With r²SCAN, we obtain for Ti5CN4 (C2/m) a cell volume V (20 atoms) of 193.0 Å³.

Calculations on Cu3Sc (P6_3/mmc) with MACE-MPA-0 (machine-learned potential) yield a cell volume V (Z = 2) of 116.4 Å³.